{"formula": "rhombohedral Sc₄MgPdAl₂", "sg": "R3̄m, No. 166", "xc": "r²SCAN", "imaginary part of the interband dielectric function at 3 eV": 9.1, "imaginary part of the interband dielectric function at 5 eV": 9.2}
{"formula": "K2ZnP2O7", "sg": "P42/mnm", "xc": "r2SCAN shifted to the HSE06 gap", "n(0)": 1.55, "clamped-ion dielectric permittivity ε(∞)": 2.41, "n at 589 nm": 1.56, "zero-frequency electronic birefringence Δn(0)": 0.009, "birefringence at a wavelength of 589 nm": 0.009, "Abbe number Vd": 79}
{"formula": "triclinic Sr₂La₂MgTi₃O₁₂", "sg": "P1, No. 1", "xc": "HSE", "theoretical density [g/cm3]": 5.63, "signed distance to the hull of all other phases (positive above) [meV per atom]": 18}
{"formula": "rhombohedral Au₂GeBi", "sg": "R3m, No. 160", "xc": "r²SCAN", "average QTAIM atomic volume of Au [Å^3]": 24.2, "average QTAIM atomic volume of Ge [Å^3]": 16.1, "average QTAIM atomic volume of Bi [Å^3]": 26.2}
{"formula": "rhombohedral Cu₆In", "sg": "R3̄, No. 148", "xc": "r²SCAN", "density of electronic states at εF [per eV per atom]": 0.31}
{"formula": "monoclinic ordered AgAlTe₁.₅S₀.₅", "sg": "C2, No. 5", "case": "S vacancy, at the allowed chemical potentials that minimize its formation energy", "xc": "r2SCAN+rVV10 with HSE06 band edges", "defect formation energy ΔHD,q (q = +2, EF = EV) [eV]": 1.15, "defect formation energy ΔHD,q (q = 0, EF = EV) [eV]": 1.51, "defect formation energy ΔHD,q (q = -1, EF = EV) [eV]": 3.13, "defect formation energy ΔHD,q (q = -2, EF = EV) [eV]": 5.17}
{"formula": "monoclinic Ti₄Nb₃Mo₄", "sg": "C2/m, No. 12", "xc": "r²SCAN", "mean net atomic charge of Ti from Bader analysis [e]": 0.96, "mean net atomic charge of Nb from Bader analysis [e]": 0.10, "mean net atomic charge of Mo from Bader analysis [e]": -1.04}
{"formula": "monoclinic La₂NiAu", "sg": "P2₁/m, No. 11", "xc": "r²SCAN", "imaginary part of the interband dielectric function at 0.5 eV": 58, "imaginary part of the interband dielectric function at 0.75 eV": 37, "imaginary part of the interband dielectric function at 1 eV": 27, "imaginary part of the interband dielectric function at 1.25 eV": 22, "imaginary part of the interband dielectric function at 1.5 eV": 19, "imaginary part of the interband dielectric function at 2 eV": 17}
{"formula": "C14H15Cl2HgN3", "sg": "P-1", "xc": "r2SCAN+rVV10", "mh* at 19° from [11̄1] [m_0]": 2.5, "effective hole mass along a direction 2 degrees from the crystallographic b axis [m_0]": 5.4, "mh* at 9° from [101̄] [m_0]": 35}
{"formula": "rhombohedral Ag₃Bi₃NpS₈", "sg": "R3̄m, No. 166", "xc": "HSE", "calculated lowest direct bandgap [eV]": 1.68}
{"formula": "trigonal Mg₂SiS₄", "sg": "P3̄m1, No. 164", "case": "uniaxially strained by +1% along [112̄0]", "xc": "HSE", "calculated band gap [eV]": 3.3}
{"formula": "monoclinic W₂Mo₅Cr", "sg": "P2/m, No. 10", "xc": "r²SCAN", "(ρλ)_max (worst transport axis) [×10⁻¹⁶ Ω m²]": 13.5, "spin polarisation of the current [%]": 0.0}
{"formula": "monoclinic PrCuSe₂", "sg": "P2₁/c, No. 14", "xc": "r²SCAN", "clamped-ion dielectric permittivity ε(∞)": 9.83, "vibrational part of the static dielectric constant": 9.70, "refr. index": 3.13, "optical anisotropy Δn": 0.196, "sub-bandgap reflectance": 0.267, "electronic contribution to the polarizability [Å³ per formula unit]": 16.3}
{"formula": "orthorhombic K₂Pt(CN)₄", "sg": "Pccn, No. 56", "xc": "r²SCAN", "mean net atomic charge of K from Bader analysis [e]": 0.89, "mean net atomic charge of Pt from Bader analysis [e]": 0.64, "mean net atomic charge of C from Bader analysis [e]": 0.86, "mean net atomic charge of N from Bader analysis [e]": -1.47}
{"formula": "triclinic Sc₁₁Nb₃O₂₄", "sg": "P1, No. 1", "xc": "r²SCAN", "E above hull [meV per atom]": 12, "cohesive energy [eV atom⁻¹]": 7.08, "theoretical density [g/cm3]": 4.47}
{"formula": "monoclinic NiTi₂Te₄", "sg": "C2/m, No. 12", "xc": "r²SCAN", "density of electronic states at εF [per eV per atom]": 0.47}
{"formula": "BaNb7O9", "sg": "P4/mmm", "xc": "GGA-PBEsol", "shear modulus μ [GPa]": 131, "Young's modulus E [GPa]": 328}
{"formula": "I4/mcm Nb₅Ge₃(211)/Fm3̄m CaF₂(111) interface", "xc": "r2SCAN+rVV10", "shortest nearest-neighbor distance across the interface [Å]": 2.11, "interface dipole potential step ΔV [eV]": 1.12}
{"formula": "monoclinic BaAg₂F₅", "sg": "C2/m, No. 12", "xc": "HSE", "largest unsigned sphere-projected magnetic moment among silver sites [μB]": 0.29}
{"formula": "monoclinic GaAl₂P₂Sb", "sg": "Cm, No. 8", "xc": "HSE12s+SOC", "remark": "doubtful", "mh* (harmonic average over directions) [m_0]": 0.389}
{"formula": "tetragonal ordered Sr₀.₅Ca₀.₅O", "sg": "I4₁/amd, No. 141", "case": "Cl-for-O substitution, at the allowed chemical potentials that minimize its formation energy", "xc": "r2SCAN with HSE06 band edges", "remark": "further charges may be stable", "defect formation energy at mid-gap [eV]": 0.25}
{"formula": "tetragonal CaSnF₄", "sg": "P4/mmm, No. 123", "xc": "r²SCAN", "formation energy [eV atom⁻¹]": -3.2}
{"formula": "monoclinic TaRh", "sg": "P2/m, No. 10", "case": "(001) face, d_slab = 4.5 Å", "xc": "TM", "workfunction [eV]": 4.7}
{"formula": "orthorhombic NbW₂Si₆", "sg": "C222, No. 21", "xc": "r²SCAN", "formation energy [eV atom⁻¹]": -0.3}
{"formula": "tetragonal Fe₃GeN", "sg": "P4̄m2, No. 115", "xc": "r²SCAN", "formation energy [eV atom⁻¹]": 0.0}
{"formula": "Ti3O5(OH)2", "sg": "C2/m", "xc": "r2SCAN+rVV10", "formation energy [eV atom⁻¹]": -2.7}
{"formula": "hexagonal Sm₃FeAlS₇", "sg": "P6₃, No. 173", "xc": "r2SCAN and PBEsol+U", "highest polar LO phonon frequency [cm^-1]": 493}
{"formula": "cubic Pd₃CrSe₄", "sg": "P4̄3m, No. 215", "xc": "r²SCAN", "density of electronic states at εF [per eV per atom]": 0.79}
{"formula": "triclinic C₂₂H₂₄CuN₄O₄", "sg": "P1̄, No. 2", "case": "(111) face, terminated by a half layer of H over a half layer of H and H, from the bulk band edges", "xc": "r2SCAN+rVV10", "surface EA [eV]": 3.7}
{"formula": "Rh2VGe", "sg": "Pmmn", "xc": "r²SCAN", "Rh-4d N(EF) per eV per Rh atom": 0.49, "V-3d N(EF) per eV per V atom": 1.30, "Ge-4s N(EF) per eV per Ge atom": 0.035, "Ge-4p N(EF) per eV per Ge atom": 0.18}
{"formula": "tetragonal ThIr₂Si₂", "sg": "P4/nmm, No. 129", "xc": "r²SCAN", "ε′(633 nm)": 5.1, "Im(ε) at 633 nm": 15}
{"formula": "Ni3Sn2", "sg": "Pnma", "case": "(001) surface", "xc": "r²SCAN", "r2SCAN energy change on adsorption of H₂O without dissociation [eV]": -0.23}